r2SCAN gives Y<sub>2</sub>AgGe<sub>6</sub> (Amm2) (lattice fixed to that of Y<sub>2</sub>CuGe<sub>6</sub>) (remark: doubtful: the k-mesh, or the interpolation on it, may be too coarse) a density of states within about 0.2 eV of the Fermi level of 0.237 states/eV per atom.
r2SCAN+rVV10 predicts that NdSbTe (P4/nmm) has a mean Bader charge (Nd) of 1.65 e, a mean Bader charge (Sb) of -0.52 e and a mean Bader charge (Te) of -1.13 e.